Computed values

According to DFT (PBEsol), Co2Ni3Pt2 (space group R-3m) has a magnetic moment per atom of 0.85 μB per atom. At the r2SCAN meta-GGA level, N2Ta3 (space group C2/m) shows a calculated density of 15.51 g cm⁻³, a cohesive energy of the solid of 7.65 eV atom⁻¹ and a DOS at E_F of 0.542 per eV per atom. According to r2SCAN+rVV10 with HSE06 band edges, N_S in ordered SrSe0.75S0.25 (space group R-3m) (under the most favorable growth conditions for the defect) has a midgap formation energy of 1.37 eV. According to r2SCAN with HSE06 band edges, Al on Zn's site in Sr2Zn2O2SeS (space group P3m1) (site 1c at 2/3 1/3 0.78) has a (1+/0) charge transition level above the VBM of 3.06 eV and a (1+/0) charge transition level below the CBM of 0.03 eV.